## Cs2As3 (Fmmm)
PET-OMat-S (machine-learned potential) results
conventional cell volume: 1688 Å³
number of atoms in the cell: 40
volume per atom: 42.20 Å³